{"formula": "LaAgW2O8", "sg": "C2/m", "case": "(010) surface, ending in La over 2 O and W, from the bulk band edges", "xc": "HSE06", "surface ionization energy [eV]": 5.74}
{"formula": "Br1 Lu1 Mo1 O4", "sg": "P-1, no. 2", "case": "(010) surface, terminated by OBr over LuO, from the bulk band edges", "xc": "HSE06", "surface ionization energy [eV]": 7.27}
{"formula": "As1 Ca2 I1", "sg": "R-3m, no. 166", "case": "(0001) surface", "xc": "r2SCAN+rVV10", "surface ionization energy [eV]": 4.95}
{"formula": "C10H8CoN2S2", "sg": "C2/c, no. 15", "case": "(11-1) surface, terminated by H (out of CoH) over C, N, H (out of CH), C, half a plane of C, H, C (out of CH), C, C4H4S2, CN, H, Co (out of CoH) and CoH, from the bulk band edges", "xc": "HSE06", "surface ionization energy [eV]": 6.64}
{"formula": "P1 Rh1 Sb1", "sg": "P21/c, no. 14", "case": "(100) surface, terminated by Sb over Rh, from the bulk band edges", "xc": "r²SCAN", "surface ionization energy [eV]": 4.90}
{"formula": "orthorhombic La2TiO5", "case": "(101) surface, terminated by O over Ti, from the bulk band edges", "xc": "HSE06", "surface ionization energy [eV]": 6.49}
{"formula": "half-Heusler TaRuSb", "case": "(111) surface, terminated by Ta over Ru, from the bulk band edges", "xc": "HSE06", "surface ionization energy [eV]": 4.37}
{"formula": "C5H9Cl5MoNO2", "sg": "P21, no. 4", "case": "(100) surface, terminated by H over H, half a plane of H, 2 C, half a plane of H, OH and Cl, from the bulk band edges", "xc": "r2SCAN+rVV10", "surface ionization energy [eV]": 5.49}